- AgCu2GaO4 in I-42m: LAK (remark: another spin order may be lower) net magnetic moment 2.02 μB/formula unit
- K2AgU3S8 in Cm: r2SCAN+rVV10 net magnetic moment 5.00 μB per formula unit